First-principles data

According to mBEEF, Hg1 Mg3 Se3 Te1 (Imm2, orthorhombic) has an energy relative to the R3m order of 3.358 meV/atom.